DFT results

1. hexagonal InGaO3 (P63/mmc), neutral O vacancy, site 4f at 1/3 2/3 0.09, O-rich: r²SCAN E_f (unrelaxed) 4.84 eV, ΔM_tot 0.0 μB
2. ordered ScRh2Ge0.5Si0.5 (Amm2): r²SCAN ρλ along the worst axis 17.9 ×10⁻¹⁶ Ω m²
3. La2CuAsS5 (Cmc2_1): r²SCAN elastic modulus c44 30.7 GPa, elastic modulus c55 7.8 GPa, elastic modulus c66 9.5 GPa
4. ZrSnSi2O8 (I-4), +3% biaxial strain in the (001) plane, other dimensions held: GGA-PBEsol (remark: doubtful) directionally averaged hole effective mass (harmonic mean) 1.490 m0
5. ZrNi (Pmma): r²SCAN Bader volume averaged over Zr sites 14.9 Å^3, Bader volume averaged over Ni sites 18.1 Å^3
6. ordered Hf0.5Zr0.5AuGa (P-6m2): r²SCAN V_zz at the Hf nucleus -9.90 ×10²¹ V/m², EFG asymmetry (Hf) 0.00, Hf quadrupolar coupling constant C_Q (absolute value) 807 MHz, highest ν_NQR(Hf) 173 MHz, V_zz at the Zr nucleus -6.53 ×10²¹ V/m², EFG asymmetry (Zr) 0.00
7. Ag2CdSnS4 (Pmn21), at 300 K: r2SCAN+rVV10 lattice thermal conductivity 0.66 W m⁻¹ K⁻¹, isotopically pure lattice thermal conductivity 0.66 W m⁻¹ K⁻¹, lattice thermal conductivity including grain-boundary scattering (100 nm grains) 0.55 W m⁻¹ K⁻¹, thermal diffusivity α (lattice only) 0.41 mm²/s, constant-volume heat capacity 1.59 MJ/(m³ K), heat-capacity-weighted anharmonic linewidth-to-frequency ratio in percent 4.4
8. Lu2MnS4 (Fd-3m): r²SCAN Lu phonon band center 104 cm^-1, Mn phonon band center 156 cm^-1, S phonon band center 241 cm^-1
9. SrPt2Bi2 (P2_1/m): r2SCAN+rVV10 magnetic moment per atom 0.00 μB/atom
10. Ba3As2P (P-62m), electron carriers: HSE06 + SOC thermopower S with 1e+18 carriers/cm³ at 600 K -489 uV/K, thermopower S with 1e+19 carriers/cm³ at 600 K -294 uV/K, thermopower S with 1e+20 carriers/cm³ at 600 K -130 uV/K, thermopower S with 1e+21 carriers/cm³ at 600 K -46 uV/K
11. Zn3In2S6 (P3m1): r2SCAN+rVV10 bulk elastic modulus 68 GPa
12. V3AsTe3 (P6_3/m), at 300 K: r²SCAN Λ_median of heat-carrying phonons 62 nm, median group velocity of heat-carrying phonons 2.2 km s⁻¹, thermal-conductivity-weighted median phonon lifetime 26 ps